formula	space group	theory	result
BiSc23Al40O96	C222	r²SCAN	unit cell volume 3200 Å³; number of formula units Z 2
KCo5Se8	C2/m	r²SCAN	unit cell volume 526.4 Å³; number of formula units Z 2
YAg2Pb2	I4/mmm	PET-OMAD-S (machine-learned potential)	volume of the conventional unit cell 243.7 Å³; number of atoms in the cell 10
Ca2AsH	P-3m1	GGA-PBE	unit cell volume 101.9 Å³; number of atoms in the cell 4
MnCoPtAl	F-43m	LDA	cell volume 200.6 Å³; number of atoms in the cell 16
K2CoF2Br2	C2/m	HISS	unit-cell volume 322.2 Å³; number of atoms in the cell 14; volume per atom 23.02 Å³
ordered PtGe0.5Si0.5	P21/m	GGA-PBE	unit cell volume 129.3 Å³; number of atoms in the cell 8
La3RuIn	Pm-3m	r²SCAN	cell volume (Z = 1) 162.5 Å³
LiScF4	R-3m	PET-MAD-S 1.6 (machine-learned potential)	cell volume V (hexagonal axes, 18 atoms) 197.9 Å³; volume per atom 10.99 Å³
Ba7Cu24CoO32	Fmm2	r²SCAN+U	conventional cell volume 3748 Å³; number of formula units Z 4
Ta3W2Ru	P4/mmm	r²SCAN+rVV10	unit cell volume 98.01 Å³; number of atoms in the cell 6; volume per atom 16.33 Å³
Fe2Co2Al2O9	Pbam	PBE+U	unit cell volume 357.3 Å³; number of formula units Z 2
HgMnS2	R3m	r²SCAN	cell volume (hexagonal axes, 12 atoms) 283.9 Å³
Er3Pd2ZnAl3	P-62m	GGA-PBE	volume of the unit cell 177.4 Å³; number of formula units Z 1; volume per atom 19.71 Å³
CaY2InN	P4/mmm	r²SCAN	unit-cell volume (5 atoms) 112.9 Å³; volume per atom 22.59 Å³
Ba6ZnIn3Ge4	C2	r²SCAN	volume of the conventional unit cell (Z = 2) 949.0 Å³
AuNiS2	P2/c	PET-OMat-S (machine-learned potential)	unit cell volume (8 atoms) 138.9 Å³
Ga3BNP3	Amm2	r²SCAN	unit-cell volume 250.3 Å³; number of formula units Z 2; volume per atom 15.64 Å³
SnSi11	Cm	GFN1-xTB (tight binding)	cell volume V (Z = 2) 543.1 Å³; volume per atom 22.63 Å³
β-Sn3N4	P63/m	GGA-PBEsol	conventional cell volume 232.1 Å³; number of formula units Z 2
Y6P3Te2S	C2/m	optB88-vdW	unit-cell volume 592.8 Å³; number of atoms in the cell 24; volume per atom 24.70 Å³
Hf3ZrS5Se3	Cm	PBE+D3(BJ)	volume of the unit cell 546.7 Å³; number of formula units Z 2; volume per atom 22.78 Å³
CaMg2V2O8	R3m	GGA-PBEsol	unit cell volume (hexagonal axes) 461.1 Å³; number of formula units Z 3
MgAg4Bi2	P3	r²SCAN+rVV10	unit cell volume (Z = 1) 173.2 Å³